DFT results

compound & symmetry & case & functional & wavenumber of the lowest-lying optical phonon at the Brillouin zone centre (negative if imaginary) [1/cm] \\
\hline
PbWF6 & R-3 & - & vdW-DF & 72.05 \\
WSTe & F-43m & lattice parameters set to SnSTe values & r2SCAN meta-GGA & -98.62 \\